compound	symmetry	functional	result
cubic La3GaO	Pm-3m	PBEsol	cell volume 120.5 Å³; number of atoms in the cell 5; volume per atom 24.11 Å³
monoclinic NiPd4Bi	C2/m	MACE-MPA-0 (machine-learned potential)	volume of the unit cell (Z = 2) 193.6 Å³